First-principles data

According to MS-B86bl, Mg5PrY2 [I4/mmm] (remark: another spin order may be lower) has a net moment per formula unit of 2.23 μB.
According to r2SCAN meta-GGA, Na2In2SiS6 [Cc] has a magnetic moment of 0.00 μB per formula unit.
At the r2SCAN meta-GGA level, Ni2Pd8Zn [C2/m] shows a total spin moment of 3.88 μB per formula unit.
At the r2SCAN meta-GGA level, LuAg2 [I4/mmm] shows a magnetic moment per formula unit of 0.00 μB.